Calculated properties

## Mn3CoB2 [Fmm2, no. 42]
PBEsol results
remark: another spin order may be lower
net magnetic moment per f.u.: 2.37 μB